Computed values

Compound  Space group  Functional  Remark  Result
PbCd2F6  Immm  PBE0  -  total spin moment 0.00 μB per formula unit
NbV3O10  P4  r²SCAN+U  -  net moment 0.00 μB/formula unit
Sc4BS3  I4/mmm  r²SCAN  -  magnetic moment 0.00 μB/formula unit
Cu2GaAlO4  Pbcn  HSE06  -  net moment 0.00 μB per formula unit
MgNi2Sb  Fm-3m  r²SCAN  -  total spin moment 0.00 μB/formula unit
Ni2PdSi  Cmcm  r²SCAN  -  total spin moment 0.00 μB/formula unit
Ta5Mn4Co  P4/mmm  PBEsol+SOC  other calculations of this phase find no net moment  magnetic moment 1.51 μB/formula unit
MnPd5  Cmmm  PBEsol  -  net magnetic moment per formula unit 4.88 μB